Calculated properties

At the MACE-MPA-0 (machine-learned potential) level, Ba3FeSn2O9 (P-3m1) (at 2.5 GPa) shows an atomic volume of 14.0 Å^3/atom.
At the r2SCAN+rVV10 with HSE06 band edges level, R-3 MnTiO3(01-12) on P63/mmc InGaO3(0001) shows a valence band lineup (MnTiO3 measured from InGaO3) of 1.91 eV and a conduction band lineup (MnTiO3 measured from InGaO3) of 1.97 eV.
According to r2SCAN, Ir2O2F3 (C2/c) (remark: without LO-TO splitting) has a highest Γ-point phonon frequency of 785 cm^-1.
At the r2SCAN level, AuInS2 (P6_3/mmc, #194) shows an avg. on-site spring constant k of Au of 119 N/m, an avg. on-site spring constant k of In of 123 N/m and an avg. on-site spring constant k of S of 159 N/m.
According to r2SCAN, HfRh5 (Cmmm, #65) has an elastic stiffness C44 of 160 GPa, an elastic stiffness C55 of 158 GPa and an elastic stiffness C66 of 152 GPa.
According to r2SCAN, the (10-1) face of β-C2S (P2_1/c, #14) has a specific surface energy of 1.02 J/m^2.
According to PBEsol, the neutral zirconium vacancy (V_Zr) in CaZrFe4Si4 (P4/mmm, #123) (40-atom host supercell, chemical potentials taken from the elemental phases) has a ΔE_f of 5.03 eV.
At the r2SCAN with HSE06 band edges level, the ZnSe(001)/Ta2Co interface (remark: this method failed its lab check) shows an electron Schottky barrier of 1.34 eV and a hole Schottky barrier of 0.95 eV.
According to r2SCAN+rVV10 and r2SCAN, ordered Ga0.75Al0.25Se (P6_3mc, #186) (remark: signs depend on the cell's orientation) has a piezoelectric matrix element d15 (strain-charge form) of -0.1 pC/N, a piezoelectric matrix element d31 (strain-charge form) of 0.4 pC/N and a piezoelectric matrix element d33 (strain-charge form) of -2.2 pC/N.
According to M06-SX, LuScV2O8 (I-4m2) has a computed E_g (direct) of 5.050 eV.
At the r2SCAN level, Ge5Si4C (Imm2, #44) shows an atomic volume of 19.2 Å^3/atom.
At the Boltzmann equation in r2SCAN level, zinc silicate (Zn2SiO4) (I-42d, #122) (temperature: 300) shows a direction-averaged lattice contribution to the thermal conductivity at 300 K from Boltzmann transport theory at the r2SCAN level of 10.53 W/m·K, a lowest directional κ_L at 300 K (r2SCAN, phonon BTE) of 10.25 W/m·K, a max-to-min anisotropy ratio of the phonon thermal conductivity at 300 K from r²SCAN BTE calculations of 1.08, an average frequency-normalised phonon linewidth at 300 K (Boltzmann transport, r2SCAN) of 1.31 % and a Wigner coherence term as a fraction of the total lattice thermal conductivity at 300 K (r2SCAN, Boltzmann transport) of 2.49 %.
At the r2SCAN level, ZnB2S4O16 (P2_1/c, #14) shows an incompressibility of 54 GPa.
At the r2SCAN level, AgN3O4 (Pbca, #61) shows an E_above_hull of 257 meV per atom, an E_coh of 3.54 eV/atom and a ρ of 3.61 g/cc.
At the r2SCAN with HSE06 band edges level, aluminum replacing silicon (Al_Si) in Cu2HgSiSe4 (Pmn2_1, #31) (under the most favorable growth conditions for the defect) shows a defect formation energy E^f for a mid-gap Fermi level of 0.28 eV.
At the r2SCAN shifted to the HSE06 gap level, K3Ho2ScO6 (C2/m, #12) shows a refractive index n for 589 nm light polarised normal to (001) of 1.79, a n (E ∥ a, λ = 589 nm) of 1.87 and a n_b(589 nm) of 1.87.